## intermetallic Ta2W3Mo2 (R-3m, No. 166)
HSE06 results
near-Fermi-level density of states (DOS, window half-width ≈ 0.2 eV): 0.313 states/eV per atom